Calculations on the calcium aluminum gallium oxide CaAlGa3O7 in P1 with r²SCAN+D3(BJ)-ATM (remark: doubtful: it includes the strain energy of another functional's geometry) yield a ΔE_mix vs. C2/c CaGa4O7 and C2/c CaAl4O7 of 2.312 meV atom⁻¹.